Calculated properties

Q: What does r2SCAN meta-GGA give for hexagonal Hg3AsS4Cl (#186)?
A: The cell volume (Z = 2) is 452.2 Å³.

Task: estimate the PBEsol+D3(BJ) result for rhombohedral Sr2TeI2 (#166).
Answer: cell volume (hexagonal axes, Z = 3) 574.9 Å³

Q: What does r2SCAN meta-GGA give for tetragonal intermetallic Ca2MgFeSn2 (#129)?
A: The cell volume (Z = 2) is 306.1 Å³.

Task: estimate the MACE-MPA-0 (machine-learned potential) result for Fe2P2O7 (C2/m) (remark: doubtful: it relaxed to a cell whose proportions differ from the given one's by over 8%).
Answer: cell volume (Z = 2) 253.5 Å³

Task: estimate the SCAN result for trigonal magnesium germanium nitride (MgGeN2) (#156).
Answer: cell volume 47.61 Å³ and number of formula units Z 1

Q: What does PET-OMat-S (machine-learned potential) give for rhombohedral tin lead telluride (SnPb3Te4) (#160)?
A: The cell volume (hexagonal axes) is 846.7 Å³, the number of atoms in the cell is 24 and the volume per atom is 35.28 Å³.

Q: What does PBE+D3(BJ) give for W3ReS6Se2 (P3m1)?
A: The cell volume is 213.9 Å³ and the number of atoms in the cell is 12.

Q: What does GGA-PBEsol give for AgCuIn3 (P3m1)?
A: The cell volume is 103.2 Å³, the number of formula units Z is 1 and the volume per atom is 20.64 Å³.

Task: estimate the HSE06 hybrid DFT result for cubic hafnium nickel antimonide (Hf3Ni3Sb4) (#220).
Answer: cell volume (Z = 4) 734.4 Å³

Q: What does GGA-PBE give for cubic hafnium nickel germanide (HfNiGe) (#216)?
A: The cell volume (Z = 4) is 201.3 Å³.

Task: estimate the r2SCAN meta-GGA result for rhombohedral beryllium gallium oxide (BeGa2O4) (#148).
Answer: cell volume (hexagonal axes, 126 atoms) 1400 Å³

Task: estimate the r2SCAN meta-GGA result for tetragonal barium gold aluminum oxide (Ba2AuAlO4) (#123).
Answer: cell volume (Z = 1) 124.5 Å³